* RbFeO2 in I-42d, transition: Néel: r2SCAN fit to orders, Monte Carlo Néel point from a spin-model fit to magnetic orders 1146 K
* trigonal IrPbLiF$_{6}$ in No. 149: r2SCAN density 6.69 g cm⁻³, energy above the convex hull of competing phases 38 meV/atom, cohesive energy of the solid 4.12 eV atom⁻¹
* chalcopyrite copper thiogallate: HSE06+D3 ΔH$_{f}$ -0.7 eV atom⁻¹
* MoSeTe, sheet, two layers, turned 180°, Te over Mo: LDA bilayer E$_{bind}$ per unit area 0.263 J/m2
* lonsdaleite elemental silicon, (0001) biaxial strain, ε = +1%: PBE E$_{strained}$ − E$_{unstrained}$ 2.744 meV/atom, avg. in-plane stress (+ = tension) 2.118 GPa
* TaRuP in Pnma, no spin: r2SCAN modulus of rigidity 126 GPa, modulus of elasticity in tension 330 GPa
* monoclinic SnLu$_{2}$Te$_{4}$ in No. 12: r2SCAN+rVV10 density 6.99 g cm⁻³, energy above the convex hull of competing phases 34 meV/atom, cohesive energy of the solid 4.39 eV atom⁻¹
* Ba2Fe2OSe2F2 in I4/mmm: r2SCAN density 5.78 g cm⁻³